Computed values

mercury (P63/mmc), cadmium at a substitutional site (site 1 of 2), 25% Cd
functional: r2SCAN
remark: doubtful
a: 3.243 Å
mean dopant-site bond length (CN = 12): 3.248 Å
change in average atomic volume: -11.22 %

PdCu2Zn3 (P4/mmm)
functional: r2SCAN
a: 2.973 Å
c-axis lattice parameter: 8.799 Å
D_calc: 9.172 g cm⁻³
mean nearest-neighbour distance: 2.549 Å
average distance between Pd and its 12 nearest neighbours: 2.739 Å

SrCaAgBi (F-43m), copper dopant on a silver site, 1 in 8
functional: r2SCAN
a: 7.829 Å
mean dopant-site bond length (CN = 8): 3.363 Å
change in average atomic volume: -0.499 %

LaY2RhPd2Al3 (Amm2), -1.5% uniaxial strain along [001]
functional: r2SCAN
a: 4.163 Å
b lattice parameter: 12.29 Å
c-axis lattice parameter: 7.139 Å
D_calc: 6.485 g cm⁻³
mean nearest-neighbour distance: 2.755 Å
shortest La–neighbor distance in the first coordination shell: 2.997 Å